DFT results

Compound, Symmetry, System, Method, Remark, Result
ZnS(001)–GdSi interface, -, -, r2SCAN, -, interface energy -0.970 J/m²
RbHgBiBr6, P312, "neutral fluorine interstitial defect, periodic cell with 27 atoms", ωB97X, doubtful, calculated widest gap near the Fermi level 5.791 eV
PbS3, P21/m, hole transport, r2SCAN + SOC, "The undoped crystal's own electrons and holes change the coefficient by 10 μV/K or more up to 10¹⁸ per cm³ at 600 K and up to 10¹⁹ at 900 K, and the second set's often at heavier doping and lower temperature too. Those values hang on the gap, and on giving electrons and holes the same relaxation time. r2SCAN usually makes a gap too narrow. HSE06 gives these bands a gap of 0.60 eV", "highest power factor over relaxation time (with a coefficient of at least 100 microvolt per K, 300 K) 3.6 ×10¹⁰ W/(m K² s); highest power factor over relaxation time (with a coefficient of at least 100 microvolt per K, 600 K) 9.2 ×10¹⁰ W/(m K² s); highest power factor over relaxation time (with a coefficient of at least 100 microvolt per K, 900 K) 21 ×10¹⁰ W/(m K² s)"
SrSc2O4, Cmcm, -, r2SCAN, -, highest polar longitudinal frequency 703 cm-1
Pb2Bi2S5, P-3m1, "atomically thin sheet, 1L", rev-vdW-DF2, -, cleavage energy 0.29 J/m²
niobium gallium carbide MAX phase, -, -, r2SCAN, -, compliances at 0 K (S11 + S12) 3.75 1/TPa; compliances at 0 K (S13) -1.86 1/TPa; compliances at 0 K (S33) 5.38 1/TPa
ordered In0.2Al0.8P0.4As0.6, Imm2, "(1 0 0) face, d_slab = 6.0 Å", PBEsol+D3(BJ), doubtful: it includes the strain energy of another functional's geometry, surface energy 1.11 J/m²
Y2Rh2In3, C2/m, "(0 0 1) face, In-terminated, with Y beneath", r2SCAN, -, work function 3.96 eV
MgIr3Si7, R-3c, -, r2SCAN, -, highest phonon frequency 460 cm-1; mean phonon frequency 252 cm-1; Debye temperature of the mean phonon frequency 483 K; widest phonon gap 52 cm-1; zero point energy 46.9 meV/atom; isochoric specific heat at 298 K 0.300 J/(g K)
BaIr2GaSn, P4/nmm, "neutral tin-on-iridium antisite defect (4-fold site), 30-atom supercell, referenced to the pure elements", vdW-DF2, doubtful: it includes the strain energy of another functional's geometry, defect formation energy 2.38 eV
YMnCo, Imma, -, r2SCAN, -, energy of formation -0.08 eV per atom
ordered HgS0.25Se0.75, P3m1, -, PBEsol, without LO-TO splitting, top optical phonon 246 cm⁻¹